r2SCAN+rVV10 gives Rb3CeBi2Te6 (space group C2/m, #12) an effective mass of electrons of 29.00 m₀.